First-principles data

| compound | space group | system | functional | result |
|---|---|---|---|---|
| CdZn5S4Se2 | P3m1 | +2.25% shear strain between [11-20] and [1-100] | PBEsol | lowest optical phonon at the zone centre (negative if imaginary) 28.57 cm⁻¹ |
| Mg$_{4}$SiGeO$_{8}$ | F-43m, No. 216 | - | PBEsol | volume 9.7 Å³/atom |
| Ba$_{2}$LuBiO$_{6}$ (barium lutetium bismuth oxide) | R-3, No. 148 | - | r2SCAN | mean longitudinal polar phonon 51 meV |
| intermetallic SrMg$_{22}$Zn$_{6}$ | Fm-3m, No. 225 | - | r2SCAN | calculated band gap 0.00 eV |
| P6$_{3}$/mmc Cr$_{2}$AlC(0001) on a Fm-3m PbSe(111) substrate | - | - | r²SCAN+rVV10 | shortest distance across 2.39 Å |
| Sr$_{2}$MnSn$_{2}$O$_{8}$ (strontium manganese tin oxide) | C2/m, No. 12 | - | r²SCAN+U | rms displacement at 298 K (Sn, a) 0.073 Å; rms displacement at 298 K (Sn, b) 0.058 Å; rms displacement at 298 K (Sn, c) 0.066 Å; rms displacement at 298 K (O, a) 0.082 Å; rms displacement at 298 K (O, b) 0.079 Å; rms displacement at 298 K (O, c) 0.083 Å |
| LiAgC2 | P-6m2 | - | r2SCAN | energy above hull 428 meV/atom; cohesive energy 4.58 eV/atom; density 3.52 g/cm³ |
| HfMoTc2 | Fm-3m | - | r2SCAN | shear modulus 114 GPa; Young's modulus 296 GPa |
| V$_{5}$W(PO$_{4}$)$_{6}$ | P1, No. 1 | - | r²SCAN+U | net magnetic moment 0.03 μB/atom |
| KGaGeSeS$_{3}$ | P1, No. 1 | - | LDA | lowest optical phonon at the zone centre (negative if imaginary) 53.15 cm⁻¹ |
| La6AuGa | I4/mmm | - | r2SCAN | resistivity times mean free path along worst axis 25.3 ×10⁻¹⁶ Ω m² |
| Mo$_{5}$B$_{2}$P(110) slab | I4/mcm, No. 140 | half a plane of Mo termination above B | r2SCAN | work function 4.25 eV |